Computed values

MgScIrRh in F-43m, No. 216 by r²SCAN -> volume of the unit cell (16 atoms) 250.2 Å³
AcAuPb in P6$_3$mc, No. 186 by r²SCAN -> unit-cell volume (Z = 2) 177.8 Å³
Ni$_2$GeSi in P2$_1$/m, No. 11 by PET-OMat-S (machine-learned potential) -> unit cell volume 103.2 Å³, number of atoms in the cell 8
NaCuF$_2$ in P4/mmm, No. 123 by WC -> volume of the conventional unit cell 46.90 Å³, number of atoms in the cell 4
Hf$_2$ZrNbO$_8$ in Pmm2, No. 25 by PBEsol -> unit cell volume (Z = 1) 128.9 Å³
Mg2Hg2ZnS5 in Cm by BLYP+D3(BJ) -> unit cell volume (20 atoms) 457.2 Å³, volume per atom 22.86 Å³
Ag2In3 in C2/m by r²SCAN -> volume of the conventional unit cell (Z = 2) 216.3 Å³, volume per atom 21.63 Å³
W$_2$SeS$_3$ in P-3m1, No. 164 by r²SCAN+rVV10 -> unit-cell volume 224.8 Å³, number of formula units Z 2, volume per atom 18.73 Å³
Na$_3$Mg$_4$Y in P4/mmm, No. 123 by PBEsol+U -> unit cell volume (Z = 1) 221.2 Å³
perovskite potassium magnesium trifluoride by r²SCAN+rVV10 -> unit cell volume 62.20 Å³, number of formula units Z 1
Pd$_6$CuAuIn$_2$ in P-1, No. 2 by HSE06 -> volume of the conventional unit cell (Z = 2) 317.2 Å³
MgCr2S4 in Fd-3m by r²SCAN -> cell volume V 1052 Å³, number of atoms in the cell 56
Ge2Mg2STe3 in P4/mmm by PBEsol -> unit cell volume 192.4 Å³, number of formula units Z 1
Au2Cu in I4/mcm by PBEsol -> unit cell volume 184.8 Å³, number of atoms in the cell 12
Sn$_2$CGe in P3m1, No. 156 by PBE -> volume of the unit cell 90.38 Å³, number of formula units Z 1, volume per atom 22.59 Å³
Cu$_2$MnSi in I4/mmm, No. 139 by r²SCAN -> unit-cell volume (Z = 2) 97.68 Å³, volume per atom 12.21 Å³